[r2SCAN+rVV10] Al3PrC3 in P63/mmc, No. 194 (remark: 4f moments left out): magnetic moment per formula unit = 0.00 μB
[DFT (r2SCAN)] HfV2Co in P21/m: total magnetic moment = 0.00 μB per formula unit